Simulation summary

When the Cs2O2 (011) surface in Immm is calculated with DFT (r2SCAN), the ΔE_ads(H2O) at a metal/metalloid cation site is -0.98 eV, the ΔE_ads(NH3) at a metal/metalloid cation site is -0.48 eV and the adsorption energy difference (H2O minus NH3) at a metal or metalloid cation site is -0.50 eV.
We ran r2SCAN+U on the (10-14) surface of ilmenite NiTiO3 in R-3 (on: cation) (remark: with the H2O split) and found that its ΔE_ads(H2O) at a metal/metalloid cation site is -1.32 eV and its adsorption energy difference (H2O minus NH3) at a metal or metalloid cation site is -0.12 eV.